| compound | symmetry | system | theory | remark | result |
|---|---|---|---|---|---|
| (NO2)Cu2F5 | C2/c | - | HSE | - | calculated least direct gap 3.55 eV |
| TiVCr4 | F-43m, cubic | - | r²SCAN | - | lowest optical phonon at the zone centre (negative if imaginary) 230.0 cm⁻¹ |
| Ca2Pt3O8 | R-3m, rhombohedral | - | r²SCAN | - | electron density of states mass 5.9 m_e; effective density of conduction states at 300 K 3.6e+20 per cm³; distance to the next conduction band 0.43 eV; hole mass 3.4 m_e; hole density of states mass 3.2 m_e; effective density of valence states at 300 K 1.5e+20 per cm³ |
| TaS2 | - | sheet, two layers, parallel, S over a hollow | LDA (VWN) | - | density of states within about 0.2 eV of the Fermi level 0.786 states/eV per atom |
| Cu8GeS6 | Pmn21, orthorhombic | (012)-oriented surface | r²SCAN | may be polar | surface energy 0.33 J/m2 |
| Fe8Ga | C2/m, monoclinic | (31-2)-oriented surface | r²SCAN | - | work function 4.74 eV |
| Cu3InTe4 | P-4m2, tetragonal | neutral Cu monovacancy | r²SCAN+rVV10 | - | change of the net moment by a vacancy 0.00 μB |
| ZrCuGeSi | P4/nmm | - | r²SCAN | - | work of adhesion to Zn(0001) by r2SCAN 1.67 J/m²; wetting ratio with Zn(0001) by r2SCAN 2.148 |
| CuAu-ordered copper aluminum diselenide | P-4m2, tetragonal | - | r²SCAN+rVV10 and r²SCAN | signs depend on the cell's orientation | piezoelectric stress coefficient (e15) 0.03 C/m²; piezoelectric stress coefficient (e31) 0.03 C/m² |
| BiScO3 | C2/c | - | r²SCAN+rVV10 | - | shear modulus 64 GPa; Young's modulus 160 GPa |
| AlGaP (25% Al)/GaP, strained to GaP (001) | - | - | HSE06 with spin–orbit coupling | - | electron barrier from the first layer into the second 0.139 eV; hole barrier from the first layer into the second -0.147 eV; calculated first layer's gap 2.226 eV; calculated second layer's gap 2.218 eV |
| TiNbMoCo | F-43m, cubic | - | r²SCAN | - | lattice constant a 6.213 Å; density 8.188 g/cm³; mean distance to the nearest neighbour 2.690 Å |
| amorphous SiBN (atomic ratio Si:B:N = 24:47:29, density 2.443 g/cm³) | - | - | r²SCAN+rVV10 | a learned potential made the glass | harmonic heat capacity (500 K) 1.18 J/(g K); harmonic heat capacity (600 K) 1.27 J/(g K) |
| Na2VOF4 | C2/c, monoclinic | - | r²SCAN+U | - | elastic constant (C44) 16.4 GPa; elastic constant (C55) 27.7 GPa; elastic constant (C66) 8.7 GPa; elastic constant (C15) 0.7 GPa; elastic constant (C25) -4.1 GPa; elastic constant (C35) -6.2 GPa |
| 3R-niobium disulfide | - | double counting: following, kelvin: 600 | r²SCAN+DMFT at 600 K | - | magnetic ions' share of the states at the poorer edge of the gap by DMFT, taken as 0 if there is no gap or a wide band sets it 0.00 % |
| CrIr2Pd | R-3m, rhombohedral | - | r²SCAN | - | interband ε2 (0.5 eV) 151; interband ε2 (0.75 eV) 82; interband ε2 (1 eV) 47; interband ε2 (1.25 eV) 44; interband ε2 (1.5 eV) 45; interband ε2 (2 eV) 32 |
| Ni7Cu | Fm-3m, cubic | on the lattice of Pd7Cu | PBEsol+DMFT | - | largest lasting moment of a d shell in the paramagnet 0.642 μB; largest instantaneous moment of a d shell 1.053 μB; mass enhancement of the quasiparticles 5.037 |
| RbMnP | P4/nmm, tetragonal | at 300 K | r²SCAN+rVV10 | - | median free path (heat carriers) 55 nm; median speed (heat carriers) 2.2 km/s; median lifetime (heat carriers) 21 ps |
| MgPdTeO6 | P-31c, trigonal | - | r²SCAN | - | shear modulus 73.4 GPa; Young's modulus 186 GPa; Poisson ratio 0.27; density 5.83 g/cm³; hydrostatic bulk modulus 122 GPa; universal anisotropy index 0.71 |
| Bi2NiRuO8 | Cmmm | - | r²SCAN+U | - | hole mass (along c) 0.77 m_e; hole mass (along a) 1.4 m_e; hole mass (along b) 1.9 m_e |
| AlB3N4 | P-43m, cubic | - | GGA-PBEsol | doubtful | mean Grüneisen parameter at 300 K 0.938 |
| orthorhombic TiNiSi | Pnma, orthorhombic | neutral Si on the Ni site, 24-atom cell | r²SCAN | - | mean outward shift of the defect site's first shell of neighbours 0.016 Å; largest shift of a host atom 0.177 Å |
| HfZrCu2Si4 | P4mm | - | r²SCAN | - | reflectance (450 nm) 50 %; reflectance (550 nm) 51 %; reflectance (633 nm) 55 %; reflectance (650 nm) 56 % |
| VMnCoGa | P-43m | - | r²SCAN | - | nearest neighbours (Co–Ga) 2.45 Å; nearest neighbours (V–Co) 2.50 Å; nearest neighbours (V–Mn) 2.52 Å |
| Ti3Nb2Rh | Cmmm | - | r²SCAN | - | permittivity at 633 nm (ε1) -4.2; permittivity at 633 nm (ε2) 28 |
| BaLaPdPt | Pmmn | - | r²SCAN+rVV10 | - | formation energy -0.85 eV/atom |
| Rb2SmErS4 | P2/m, monoclinic | - | r²SCAN+rVV10 shifted to the HSE06 gap | 4f levels left out | onset of direct absorption at 1 per μm 3.70 eV; calculated onset above band gap 0.54 eV; onset of direct absorption at 10 per μm 3.84 eV; direct absorption at 589 nm 0.00 per μm; efficiency of an ideal solar cell 0.5 μm thick by direct absorption 0.7 % |
| CeAgF5 | C2/c, monoclinic | - | r²SCAN | - | field gradient Vzz (Ag) -5.77 ×10²¹ V/m²; field gradient's asymmetry (Ag) 0.07; field gradient Vzz (Ce) 14.8 ×10²¹ V/m²; field gradient's asymmetry (Ce) 0.37 |
| lanthana | P-3m1, trigonal | Zr_{i} migration, hexagonal, q = +4 | HSE | - | migration barrier (within the (0 0 1) plane) 1.29 eV |
| Sr2Pd2Pt | C2/c, monoclinic | - | r²SCAN | - | field gradient Vzz (Sr) 3.37 ×10²¹ V/m²; field gradient's asymmetry (Sr) 0.70; quadrupole coupling size (Sr) 24.9 MHz; highest NQR line (Sr) 3.98 MHz; field gradient Vzz (Pd) 11.9 ×10²¹ V/m²; field gradient's asymmetry (Pd) 0.44 |
| alpha-KMo2O2(PO4)(P2O7) | - | - | r²SCAN+U and HSE06 | - | strongest infrared line 982 cm-1; strongest infrared line's intensity 3644 km/mol; total infrared intensity 16126 km/mol; highest polar longitudinal frequency 1259 cm-1 |
| CaIn6Sn2 | P-3m1, trigonal | - | r²SCAN | - | colour CIELAB (L*) 93; colour CIELAB (a*) 0.00; colour CIELAB (b*) 1; colour CIELAB (C*) 1 |